Computed values

[r2SCAN+D4] Bi2ZnTiO6 in P1: conventional cell volume = 149.4 Å³, number of formula units Z = 1
[vdW-DF] PSeCl in R3m, #160: cell volume V (hexagonal axes, 9 atoms) = 229.3 Å³
[r2SCAN+rVV10] orthorhombic SiS₂: volume of the conventional unit cell = 290.3 Å³, number of atoms in the cell = 12
[PET-OMat-S (machine-learned potential)] HgZn₃SeTe₃ in P3m1, #156: cell volume = 238.4 Å³, number of atoms in the cell = 8, volume per atom = 29.80 Å³
[r2SCAN+rVV10] CaBiO₃ (calcium bismuth oxide) in P2₁/c, #14: unit cell volume = 284.4 Å³, number of atoms in the cell = 20
[MACE-MPA-0 (machine-learned potential)] Cd₂Hg₂SSe₃ in P3m1, #156: conventional cell volume = 237.1 Å³, number of formula units Z = 1
[r2SCAN+rVV10] CsLiCeTe₃ (cesium lithium cerium telluride) in P2₁/m, #11: unit cell volume = 458.9 Å³, number of formula units Z = 2, volume per atom = 38.24 Å³
[LDA] wurtzite InN: volume of the conventional unit cell (4 atoms) = 60.43 Å³, volume per atom = 15.11 Å³
[PBE] Al₃SbAs₂ in Cmc2₁, #36: conventional cell volume = 613.5 Å³, number of formula units Z = 4, volume per atom = 25.56 Å³
[r2SCAN+rVV10] Zn₂P₂Se₆ in P1̄, #2: unit cell volume (10 atoms) = 241.3 Å³
[CHGNet 0.3.0 (machine-learned potential)] MgSe (magnesium selenide) in P4₂/mnm, #136 (remark: doubtful: the cell's symmetry or starting geometry may have kept it from a lower structure): volume of the conventional unit cell (8 atoms) = 223.8 Å³
[PBEsol] LaBa₂Cu₃O₇ (lanthanum barium copper oxide) in Pmmm, #47: unit-cell volume = 177.1 Å³, number of atoms in the cell = 13